Computed values

Within r2SCAN meta-GGA, Y₂ScCu₄Ge₄ (Immm) is found to have an average net Bader charge per Y atom of 1.66 e, an average net Bader charge per Sc atom of 1.57 e, an average net Bader charge per Cu atom of -0.25 e and an average net Bader charge per Ge atom of -0.97 e. Within r2SCAN meta-GGA, Nb₅Pt₄Zn (P4/mmm) is found to have an average net Bader charge per Nb atom of 1.02 e, an average net Bader charge per Pt atom of -1.12 e and an average net Bader charge per Zn atom of -0.60 e. HfTiIr2 (Cmcm) was studied in r2SCAN meta-GGA, where its average net Bader charge per Hf atom equals 1.76 e, its average net Bader charge per Ti atom equals 1.52 e and its average net Bader charge per Ir atom equals -1.64 e. RhIBr2 (C2/m) was studied in r2SCAN+rVV10, where its average net Bader charge per Rh atom equals 0.56 e, its average net Bader charge per I atom equals -0.01 e and its average net Bader charge per Br atom equals -0.28 e. Within r2SCAN meta-GGA, YbRhSn (P-62m) is found to have an average net Bader charge per Yb atom of 1.39 e, an average net Bader charge per Rh atom of -1.31 e and an average net Bader charge per Sn atom of -0.08 e. Within r2SCAN meta-GGA, CaLaZnSn (F4̄3m) is found to have an average net Bader charge per Ca atom of 1.33 e, an average net Bader charge per La atom of 1.26 e, an average net Bader charge per Zn atom of -0.88 e and an average net Bader charge per Sn atom of -1.71 e. Within r2SCAN meta-GGA, GdCo₉Si₄ (I4/mcm) is found to have an average net Bader charge per Gd atom of 1.69 e, an average net Bader charge per Co atom of -0.26 e and an average net Bader charge per Si atom of 0.16 e. LuHfH₄ (P4/mmm) was studied in r2SCAN meta-GGA, where its average net Bader charge per Lu atom equals 1.65 e, its average net Bader charge per Hf atom equals 1.61 e and its average net Bader charge per H atom equals -0.81 e.